DFT results

We ran DFT (r2SCAN) on Ga2Sn2Se5 (Pna21) and found that its shear modulus G is 14 GPa and its E is 36 GPa.
When Nb8In (I4/mmm) is calculated with DFT (r2SCAN), the principal EFG component V_zz at the In site is 2.21 ×10²¹ V/m², the indium electric field gradient (EFG) asymmetry parameter is 0.00, the unsigned quadrupole coupling constant (QCC) of In is 41.3 MHz and the highest In NQR frequency is 6.88 MHz.
We ran DFT (r2SCAN) on CaAu4Al8Si (I4/mmm) and found that its volume-normalized absorption cross section of a small nanosphere in water (400–700 nm) is 17 μm²/μm³ and its volume-normalized absorption cross section of a small nanosphere in water (700–1350 nm) is 6.9 μm²/μm³.
When p-type carriers in IrPTe (P213) is calculated with HSE06 with spin–orbit coupling, the maximum power factor divided by relaxation time at room temperature with a Seebeck coefficient magnitude of at least 100 μV/K is 16 ×10¹⁰ W/(m K² s).
We ran r²SCAN+D3(BJ)-ATM+SOC on YAgS2 (P212121) and found that its ΔE_f is -1.64 eV atom⁻¹.
We ran DFT (r2SCAN) on Pd2CuZn (P4/mmm) and found that its volume-normalized absorption cross section of a small nanosphere in water (400–700 nm) is 20 μm²/μm³ and its volume-normalized absorption cross section of a small nanosphere in water (700–1350 nm) is 4.7 μm²/μm³.
We ran hybrid DFT (HSE06) on In3Ga5P2As6 (P1) and found that its calculated largest energy gap near the Fermi level is 0.847 eV and its calculated HOMO-LUMO energy gap ΔE_HL is 0.847 eV.
We ran r²SCAN with spin–orbit coupling on p-type carriers in LaAl(BO3)2 (R-3) and found that its thermopower at 600 K for a doping level of 1e+18 cm⁻³ is 852 μV/K, its thermopower at 600 K for a doping level of 1e+19 cm⁻³ is 654 μV/K, its thermopower at 600 K for a doping level of 1e+20 cm⁻³ is 456 μV/K and its thermopower at 600 K for a doping level of 1e+21 cm⁻³ is 257 μV/K.
When amorphous Si0.6Al0.23Ca0.17O0.54N0.78 is calculated with r²SCAN+rVV10 (remark: a learned potential made the glass), the average Born effective charge of Al is 2.75 e, the average Born effective charge of Ca is 2.45 e, the average Born effective charge of N is -2.32 e, the average Born effective charge of O is -1.98 e and the average Born effective charge of Si is 3.08 e.
We ran r²SCAN with spin–orbit coupling on BaAl2TiO6 (C2/c) and found that its E_g (r2SCAN+SOC) is 4.62 eV.
We ran DFT (r2SCAN) on Al2Ga2N2PAs (Cm) (2/2 superlattice) and found that its average distance from Ga to its 2 nearest neighbors is 2.072 Å and its average distance from Al to its 2 nearest neighbors is 1.978 Å.
We ran r²SCAN shifted to the HSE06 gap on RaFe2S3 (Amm2) and found that its long-wavelength limit of the optical refractive index n_∞ is 2.59, its ε_∞ is 6.73, its refractive index at a wavelength of 589 nm is 3.41, its Δn (long-wavelength limit) is 0.416, its birefringence at 589 nm is 1.239 and its optical absorption edge at 1 μm⁻¹ (direct transitions only) is 2.16 eV.